cubic AuCuMgSc (F-43m) by HSE12s → volume of the conventional unit cell (16 atoms) 282.3 Å³
cubic Be13Nd (Fm-3c) by r2SCAN → volume of the conventional unit cell (Z = 8) 1096 Å³, volume per atom 9.790 Å³
monoclinic CoMo2S4 (C2/m) by r2SCAN → volume of the conventional unit cell (14 atoms) 221.3 Å³
tetragonal BrK2ORb (P4/mmm) by r²SCAN+rVV10 → volume of the conventional unit cell 144.7 Å³, number of atoms in the cell 5, volume per atom 28.93 Å³
tetragonal AlLiSe4Sn (I-4) by HSE06 → volume of the conventional unit cell (14 atoms) 376.0 Å³
rhombohedral Co3IrW2 (R-3m) by PBEsol → volume of the conventional unit cell (hexagonal axes) 225.9 Å³, number of formula units Z 3
monoclinic C16H8F2N2Te2 (P21/c) by rVV10 → volume of the conventional unit cell (60 atoms) 727.6 Å³
orthorhombic Ru6TaTi4W (Imm2) by PBEsol → volume of the conventional unit cell 346.8 Å³, number of formula units Z 2
orthorhombic ClFe2O4P (Fddd) by r²SCAN+U → volume of the conventional unit cell 858.9 Å³, number of atoms in the cell 64
monoclinic Al4Ir3Pt (P2/m) by PET-MAD-S 1.6 (machine-learned potential) → volume of the conventional unit cell (Z = 1) 112.4 Å³, volume per atom 14.05 Å³
Sc3Ga2N5 (R-3m) by MACE-MPA-0 (machine-learned potential) → volume of the conventional unit cell (hexagonal axes) 322.7 Å³, number of atoms in the cell 30
orthorhombic AlAsGa3P2Sb (Pmm2) by PBEsol → volume of the conventional unit cell 181.8 Å³, number of formula units Z 1
TiSi3O8 (P2/m) by SevenNet-0 (machine-learned potential) → volume of the conventional unit cell 104.0 Å³, number of atoms in the cell 12, volume per atom 8.664 Å³
triclinic Ba2P2S5Te (P-1) by r²SCAN+rVV10 → volume of the conventional unit cell 545.4 Å³, number of formula units Z 2
rhombohedral Mg3Pt2Sn2 (R-3m) by PET-OMat-S (machine-learned potential) → volume of the conventional unit cell (hexagonal axes, Z = 3) 415.6 Å³
cubic AgNbO3 by MACE-MPA-0+D3(BJ) (machine-learned potential) → volume of the conventional unit cell (5 atoms) 64.43 Å³, volume per atom 12.89 Å³
rhombohedral CdSe4Zn3 (R3m) by Stillinger-Weber (force field) → volume of the conventional unit cell (hexagonal axes, 24 atoms) 574.1 Å³
orthorhombic BeGe2N4Zn (Pmn21) by HSE06 → volume of the conventional unit cell (Z = 2) 162.6 Å³
orthorhombic Ba2CdS3 (Immm) by MACE-MPA-0 (machine-learned potential) → volume of the conventional unit cell (Z = 2) 350.3 Å³
monoclinic AlN4Sc2Y (C2/m) by LDA → volume of the conventional unit cell (16 atoms) 177.4 Å³
rhombohedral Al3B6Mo4Y2 (R-3m) by r²SCAN+rVV10 → volume of the conventional unit cell (hexagonal axes) 579.6 Å³, number of atoms in the cell 45
tetragonal Mn7Pd9 (I4/mmm) by PBEsol (remark: not the ground state) → volume of the conventional unit cell 460.1 Å³, number of atoms in the cell 32
Ti5Ni3Pd3Al (Imm2) by PET-OMat-S (machine-learned potential) → volume of the conventional unit cell (24 atoms) 345.7 Å³, volume per atom 14.40 Å³
rhombohedral IrPd2Sn4 (R-3m) by PET-OMat-S (machine-learned potential) → volume of the conventional unit cell (hexagonal axes, Z = 3) 452.5 Å³